Simulation summary

| compound | symmetry | case | functional | result |
|---|---|---|---|---|
| Ba4Ca8H21F3 | P-62m | - | DD-r²SCANH with spin-orbit coupling | calculated band gap 4.99 eV |
| glaserite-type Na3Fe(PO4)2 | - | - | r²SCAN+U | gap slope with pressure 23.3 meV/GPa; calculated gap slope with log volume -1.91 eV; calculated least direct gap slope with log volume -1.90 eV; log moment slope with log volume 0.01; hydrostatic bulk modulus 82.2 GPa |
| cubic HfCoPtZn | F-43m, cubic | - | DFT-r2SCAN | interband ε2 (3 eV) 12; interband ε2 (5 eV) 11 |
| orthorhombic TiNi5 | Cmmm, orthorhombic | +1.5% biaxial strain in the (001) plane | MEAM (force field) | volume 11.8 Å³/atom |